## tetragonal NbTiC2 [I41/amd]
r2SCAN results
cell volume (16 atoms): 171.5 Å³
volume per atom: 10.72 Å³

## tetragonal CdBe3O4 [I-42m]
MACE-MPA-0 (machine-learned potential) results
cell volume (16 atoms): 144.6 Å³

## monoclinic AlGaIn2S6 [Cm]
MACE-MPA-0 (machine-learned potential) results
unit cell volume (20 atoms): 434.1 Å³

## tetragonal Ag3ScSr2 [P4/mmm]
HSE06 results
cell volume V: 160.1 Å³
number of atoms in the cell: 6
volume per atom: 26.69 Å³

## Ta8Cr [I4/mmm]
MACE-MPA-0 (machine-learned potential) results
conventional cell volume (Z = 2): 314.2 Å³
volume per atom: 17.45 Å³

## tetragonal PdTa8 [I4/mmm]
PET-OMat-S (machine-learned potential) results
unit cell volume: 322.5 Å³
number of formula units Z: 2

## orthorhombic Pd6MgSc5 [Immm]
r2SCAN results
unit cell volume: 421.7 Å³
number of atoms in the cell: 24

## tetragonal Sn2CaSrO6 [I-42m]
vdW-DF-cx results
unit-cell volume: 264.6 Å³
number of atoms in the cell: 20

## orthorhombic TiZrO4 [P21212]
rigid-ion Morse (force field) results
unit cell volume: 138.2 Å³
number of atoms in the cell: 12

## In5Al [C2/m]
HSE12s results
remark: doubtful: it relaxed to a cell whose proportions differ from the given one's by over 8%
unit cell volume (Z = 2): 300.7 Å³

## orthorhombic ZnHgCdSe3 [Imm2]
Stillinger-Weber (force field) results
conventional cell volume (Z = 2): 313.0 Å³

## Sr2ZnBi2 [Cmc21]
r2SCAN results
unit cell volume (Z = 4): 681.2 Å³

## rhombohedral Ti3Ge2N6 [R-3m]
r2SCAN results
unit cell volume (hexagonal axes): 354.1 Å³
number of atoms in the cell: 33
volume per atom: 10.73 Å³

## triclinic ZnMg3Ge2Si2O12 [P1]
PBEsol results
volume of the unit cell: 212.0 Å³
number of formula units Z: 1
volume per atom: 10.60 Å³

## LaYRh2In4 [C2/m]
PET-OMat-S (machine-learned potential) results
volume of the unit cell: 732.0 Å³
number of formula units Z: 4

## Cd4TeS3 [P-4m2]
r2SCAN results
cell volume: 220.5 Å³
number of formula units Z: 1

## zinc blende BeS
mBEEF results
unit cell volume: 114.8 Å³
number of formula units Z: 4
volume per atom: 14.34 Å³

## orthorhombic Al2CoY [Cmcm]
PBE results
unit cell volume (16 atoms): 284.6 Å³
volume per atom: 17.79 Å³

## YZr2Pt3Sb3Te [Cc]
r2SCAN results
unit-cell volume (40 atoms): 875.2 Å³

## trigonal Bi4Sb2Se3 [P-3m1]
rev-vdW-DF2 results
unit cell volume (Z = 1): 273.1 Å³

## trigonal NbLi3O3 [P3]
r2SCAN results
unit cell volume: 702.2 Å³
number of formula units Z: 11

## tetragonal SnAuPd [I4mm]
HISS results
unit cell volume: 107.8 Å³
number of atoms in the cell: 6

## orthorhombic VNb15 [Cmmm]
PBEsol results
unit cell volume (Z = 2): 550.9 Å³

## CoNi3Cu2 [P-3m1]
EAM (force field) results
cell volume V: 134.6 Å³
number of atoms in the cell: 12
volume per atom: 11.22 Å³